{"formula": "Ba2Ir3AuSn4", "sg": "P-4m2, #115", "xc": "DFT (r2SCAN)", "calculated band-gap energy [eV]": 0.00}